r²SCAN run on monoclinic Ba2CuO6Rh [C2/m] finished: states at the Fermi level = 0.33 per eV per atom
r²SCAN run on orthorhombic MoRu5V6 [Cmmm] finished: states at the Fermi level = 0.91 per eV per atom
r²SCAN run on Ni5Rh4Ir [C2/m] finished: states at the Fermi level = 1.05 per eV per atom
r²SCAN run on orthorhombic CuMg3Y [Cmmm] finished: states at the Fermi level = 0.52 per eV per atom